r2SCAN meta-GGA predicts that L12 ScAl3 [Pm-3m] has a M_tot of 0.00 μB per formula unit. r2SCAN meta-GGA gives Rb2VFeF8 [P2/c] (remark: another spin order may be lower) a M_tot of 3.0 μB per formula unit. r2SCAN meta-GGA predicts that ScMo3 [Fm-3m] has a M_tot of 0.00 μB per formula unit. r2SCAN meta-GGA predicts that uranium tetraboride (UB4) [P4/mbm] (remark: in its own antiferromagnetic order) has a M_tot of 0.00 μB per formula unit. DFT-LDA predicts that V4AgTe8 [F-43m] has a M_tot of 6.09 μB per formula unit. r2SCAN meta-GGA predicts that La4NiCo2O10 [I4/mmm] (remark: another spin order may be lower) has a M_tot of 2.01 μB per formula unit. PBEsol+SOC predicts that Fe2Pd5Ni2Si [P4/mmm] (remark: another spin order may be lower) has a M_tot of 8.48 μB per formula unit. r2SCAN meta-GGA predicts that Ba2Pd3Ge5 [Ibam] has a M_tot of 0.00 μB per formula unit. r2SCAN meta-GGA gives LaFe2As2 [I4/mmm] a M_tot of 0.00 μB per formula unit. r2SCAN meta-GGA predicts that Co2Al2Si [P-4c2] has a M_tot of 0.00 μB per formula unit. r2SCAN meta-GGA predicts that Fe3Co2Ir3 [P4/mmm] has a M_tot of 13.13 μB per formula unit. r2SCAN+rVV10 predicts that AgCu2I3 [Imm2] has a M_tot of 0.00 μB per formula unit.